CuMnGaSe<sub>3</sub> (space group Cc), temperature: 300
functional: r²SCAN
share of the heat-carrying phonons' scattering that is by four-phonon collisions at 300 K by the Boltzmann equation in r2SCAN: 14.0 %
free path beyond which half of the heat is carried at 300 K by the Boltzmann equation in r2SCAN: 114.8 nm